Q: What does r²SCAN+U give for FeSe3O9 (Cc)?
A: The ΘCW is -3.5 K.

Task: estimate the r²SCAN+U result for chromium(III) tetraphosphate (Cr2P4O13) (P21/c).
Answer: ΘCW 2.3 K